According to r2SCAN, InNi₂Zr₂ [P4₂/mnm, no. 136] has a states at the Fermi level per eV per atom of its element (Zr 4d) of 0.69, a states at the Fermi level per eV per atom of its element (Ni 3d) of 0.32, a states at the Fermi level per eV per atom of its element (In 5s) of 0.018 and a states at the Fermi level per eV per atom of its element (In 5p) of 0.34. At the r2SCAN level, Zn₂Ag₃Ba₂ [C2/m, no. 12] shows a states at the Fermi level per eV per atom of its element (Ba 5d) of 1.23, a states at the Fermi level per eV per atom of its element (Ag 4d) of 0.044 and a states at the Fermi level per eV per atom of its element (Zn 3d) of 0.004. According to r²SCAN+rVV10, BiSn₂Y₆Se₃ [C2/m, no. 12] has a states at the Fermi level per eV per atom of its element (Y 4d) of 0.32, a states at the Fermi level per eV per atom of its element (Sn 5s) of 0.001, a states at the Fermi level per eV per atom of its element (Sn 5p) of 0.17, a states at the Fermi level per eV per atom of its element (Bi 6s) of 0.002, a states at the Fermi level per eV per atom of its element (Bi 6p) of 0.091 and a states at the Fermi level per eV per atom of its element (Se 4p) of 0.048. According to r2SCAN, ZnAg₂Pd₂ [I4/mmm, no. 139] has a states at the Fermi level per eV per atom of its element (Pd 4d) of 0.14, a states at the Fermi level per eV per atom of its element (Ag 4d) of 0.042 and a states at the Fermi level per eV per atom of its element (Zn 3d) of 0.007. At the r2SCAN level, CuHfY [I4/mmm, no. 139] shows a states at the Fermi level per eV per atom of its element (Y 4d) of 0.41, a states at the Fermi level per eV per atom of its element (Hf 5d) of 0.39 and a states at the Fermi level per eV per atom of its element (Cu 3d) of 0.059. At the r2SCAN level, Ir₅Co₄ [I4/mmm, no. 139] shows a states at the Fermi level per eV per atom of its element (Co 3d) of 1.08 and a states at the Fermi level per eV per atom of its element (Ir 5d) of 0.88. At the r2SCAN level, RhO2 [P42/mnm] shows a states at the Fermi level per eV per atom of its element (Rh 4d) of 0.65 and a states at the Fermi level per eV per atom of its element (O 2p) of 0.32. At the r2SCAN level, Sn₃ZnTi₅ [P6₃/mcm, no. 193] shows a states at the Fermi level per eV per atom of its element (Ti 3d) of 0.97, a states at the Fermi level per eV per atom of its element (Zn 3d) of 0.014, a states at the Fermi level per eV per atom of its element (Sn 5s) of 0.006 and a states at the Fermi level per eV per atom of its element (Sn 5p) of 0.081. At the r2SCAN level, Pt₅Ni₆Co [Immm, no. 71] shows a states at the Fermi level per eV per atom of its element (Co 3d) of 1.23, a states at the Fermi level per eV per atom of its element (Ni 3d) of 1.46 and a states at the Fermi level per eV per atom of its element (Pt 5d) of 0.60. At the r2SCAN level, Al₃AuY₃ [C2/m, no. 12] shows a states at the Fermi level per eV per atom of its element (Y 4d) of 0.94, a states at the Fermi level per eV per atom of its element (Au 5d) of 0.10 and a states at the Fermi level per eV per atom of its element (Al 3p) of 0.36. According to r2SCAN, AgMgCa₃ [P2₁/m, no. 11] has a states at the Fermi level per eV per atom of its element (Ca 3d) of 0.65 and a states at the Fermi level per eV per atom of its element (Ag 4d) of 0.022. At the r²SCAN+rVV10 level, InTe2 [Cmcm] shows a states at the Fermi level per eV per atom of its element (In 5s) of 0.017, a states at the Fermi level per eV per atom of its element (In 5p) of 0.024, a states at the Fermi level per eV per atom of its element (Te 5s) of 0.012 and a states at the Fermi level per eV per atom of its element (Te 5p) of 0.34. According to r2SCAN, Pd₃Ca [R3̄m, no. 166] has a states at the Fermi level per eV per atom of its element (Ca 3d) of 0.11 and a states at the Fermi level per eV per atom of its element (Pd 4d) of 0.85. At the r2SCAN level, CaNiAl6 [P4/mmm] shows a states at the Fermi level per eV per atom of its element (Ca 3d) of 0.30, a states at the Fermi level per eV per atom of its element (Ni 3d) of 0.18 and a states at the Fermi level per eV per atom of its element (Al 3p) of 0.29. According to r²SCAN+rVV10, WNb₂TaTe₈ [Imm2, no. 44] has a states at the Fermi level per eV per atom of its element (Ta 5d) of 0.37, a states at the Fermi level per eV per atom of its element (Nb 4d) of 0.46, a states at the Fermi level per eV per atom of its element (W 5d) of 0.43, a states at the Fermi level per eV per atom of its element (Te 5s) of 0.005 and a states at the Fermi level per eV per atom of its element (Te 5p) of 0.084. According to r2SCAN, Y₆Ge₃AsS₂ [C2/m, no. 12] has a states at the Fermi level per eV per atom of its element (Y 4d) of 0.35, a states at the Fermi level per eV per atom of its element (Ge 4s) of 0.001, a states at the Fermi level per eV per atom of its element (Ge 4p) of 0.68, a states at the Fermi level per eV per atom of its element (As 4s) of 0.003, a states at the Fermi level per eV per atom of its element (As 4p) of 0.14 and a states at the Fermi level per eV per atom of its element (S 3p) of 0.044.